Calculated properties

Compound, Symmetry, Functional, Result
rock-salt ZnO, -, PBEsol+D3(BJ), conventional cell volume (8 atoms) 76.48 Å³
Ba1 Cd2 La1 Zn2, P-3m1, PET-OMAD-S (machine-learned potential), volume of the unit cell 160.8 Å³; number of formula units Z 1
MgRuGa, Amm2, r²SCAN, unit cell volume (Z = 4) 177.3 Å³
C1 La1, C2/m, r²SCAN, unit-cell volume 161.9 Å³; number of atoms in the cell 8
Au1 Co1 Cu1 Sn3, P-3m1, r²SCAN, unit cell volume (Z = 2) 229.7 Å³
Pt4Sn6Bi3Sb3, R3, r²SCAN, unit cell volume (hexagonal axes) 1299 Å³; number of atoms in the cell 48
Cd6 S5 Te1, P3m1, SevenNet-l3i5 (machine-learned potential), unit cell volume 332.2 Å³; number of formula units Z 1
K2ZnSnSe4, I-4, r2SCAN+rVV10, unit cell volume (16 atoms) 474.9 Å³
Ge1 O4 Te1, P2_1/m, HSE, cell volume 191.5 Å³; number of atoms in the cell 12
monoclinic AlGaO3, C2/m, SevenNet-l3i5 (machine-learned potential), unit cell volume 208.0 Å³; number of atoms in the cell 20; volume per atom 10.40 Å³
Co2 Ni3 Pt2, Cm, GGA-PBEsol, unit cell volume (14 atoms) 168.8 Å³
Ga1 O3 Sn1, P-31m, SevenNet-0 (machine-learned potential), conventional cell volume 153.3 Å³; number of formula units Z 2